Simulation summary

cobalt (Co) (P4_132, no. 213), (001) plane strained biaxially by -3.6%, remaining dimensions unchanged by r²SCAN -> near-Fermi-level density of states (DOS, window half-width ≈ 0.4 eV) 0.834 states/eV per atom, spin polarization near the Fermi level -70.07 %, maximum site-projected spin moment 1.793 Bohr magnetons; vs observed: unstrained Co (P63/mmc): ordered moment = 1.72 μB (for Co, 0 K, neutron diffraction)
Sr2Pt3InGe4 (P-4m2, no. 115), neutral Pt antisite on the Ge site (Pt_Ge) (site 2 of 3), calculated in a cell of 30 atoms by AM05 -> near-Fermi-level density of states (DOS, window half-width ≈ 0.4 eV) 0.424 states/eV per atom
ordered ZrTaSe3.5Te0.5 (Pm, no. 6) by TM -> near-Fermi-level density of states (DOS, window half-width ≈ 0.4 eV) 0.420 states/eV per atom
LaFeAl11 (P-1, no. 2), neutral La antisite on the Al site (La_Al) (next to 8 Al and 1 Fe), calculated in a cell of 26 atoms by HSE -> near-Fermi-level density of states (DOS, window half-width ≈ 0.4 eV) 0.381 states/eV per atom
ZrPd2P2 (P-3m1, no. 164), neutral P antisite on the Pd site (P_Pd), calculated in a cell of 30 atoms by GGA-PBEsol -> near-Fermi-level density of states (DOS, window half-width ≈ 0.4 eV) 0.478 states/eV per atom
Cu7Ni (Fm-3m, no. 225) by r²SCAN -> near-Fermi-level density of states (DOS, window half-width ≈ 0.4 eV) 0.357 states/eV per atom
Rh6PtGa (C2/m, no. 12), neutral Pt antisite on the Ga site (Pt_Ga), calculated in a cell of 32 atoms by vdW-DF3-opt2 -> near-Fermi-level density of states (DOS, window half-width ≈ 0.4 eV) 1.287 states/eV per atom
FrCrF6 (R-3m, no. 166), ↑↓↑↓ spin stacking of (10-10) planes by r²SCAN (remark: doubtful: the average over energy may be far from the value at the Fermi level itself, and can even change the other way) -> near-Fermi-level density of states (DOS, window half-width ≈ 0.4 eV) 0.524 states/eV per atom
Mn2Pt3Zn (P-3m1, no. 164) by GGA-PBEsol (remark: not the ground state) -> near-Fermi-level density of states (DOS, window half-width ≈ 0.4 eV) 0.533 states/eV per atom, spin polarization near the Fermi level -26.90 %, maximum site-projected spin moment 3.772 Bohr magnetons
Ni7Sn (P-6m2), neutral Ni vacancy (site 3 of 3), 24-atom cell by HSE -> near-Fermi-level density of states (DOS, window half-width ≈ 0.4 eV) 0.297 states/eV per atom, spin polarization near the Fermi level -11.17 %, net spin magnetisation per cell 14.72 Bohr magnetons, maximum site-projected spin moment 1.070 Bohr magnetons
tungsten diarsenide (WAs2) (Pa-3, no. 205) by r²SCAN -> near-Fermi-level density of states (DOS, window half-width ≈ 0.4 eV) 1.254 states/eV per atom, energy relative to the C2/m phase 641.6 meV/atom
Sr5AgO6 (C2/m, no. 12), neutral vacancy on the O sublattice (V_O) (site 1 of 2), calculated in a cell of 36 atoms by GGA-PBEsol -> near-Fermi-level density of states (DOS, window half-width ≈ 0.4 eV) 0.328 states/eV per atom
Pd2CoNiSn8 (I4/mmm, no. 139) by vdW-DF-cx -> near-Fermi-level density of states (DOS, window half-width ≈ 0.4 eV) 0.432 states/eV per atom
HfSc3Ta4Ga4 (I4mm, no. 107), uniaxially strained by -4.5% along [100], zero transverse strain by r2SCAN+D3(BJ)-ATM -> near-Fermi-level density of states (DOS, window half-width ≈ 0.4 eV) 0.668 states/eV per atom, ΔE vs. the undeformed cell 37.05 meV/atom, uniaxial stress σ (positive in tension) -14.50 GPa
CuIn4MnSe8 (R3m, no. 160) by LDA -> near-Fermi-level density of states (DOS, window half-width ≈ 0.4 eV) 0.261 states/eV per atom, spin polarization near the Fermi level 13.93 %, maximum site-projected spin moment 3.728 Bohr magnetons
Ti5As3 (P6_3/mcm, no. 193) by r²SCAN -> near-Fermi-level density of states (DOS, window half-width ≈ 0.4 eV) 0.844 states/eV per atom